DFT results

cubic Sn8PtZn3 (Pm-3m) by r2SCAN (remark: doubtful) → density of states within about 0.4 eV of the Fermi level 0.478 states/eV per atom
orthorhombic MgCa2As2 (Cmc21) by HSE06 + SOC → undoped conductivity over relaxation time (a, 900 K) 0.00013 ×10¹⁸ per Ω m s, undoped conductivity over relaxation time (b, 900 K) 4.1e-05 ×10¹⁸ per Ω m s, undoped conductivity over relaxation time (c, 900 K) 4.2e-05 ×10¹⁸ per Ω m s
trigonal Cm2PoS2 (P-3m1) by r2SCAN+rVV10 → electrons per atom (filled shells, Cm 6d) 1.9, electrons per atom (filled shells, Cm 5f) 7.1, band centre from the valence band top (filled shells, Cm 5f) -2.92 eV, electrons per atom (filled shells, Po 6p) 4.5, band centre from the valence band top (filled shells, Po 6p) -1.48 eV, electrons per atom (filled shells, S 3p) 4.6
Zn5In (P4/mmm) by r2SCAN → permittivity at 633 nm (ε1) -27, permittivity at 633 nm (ε2) 19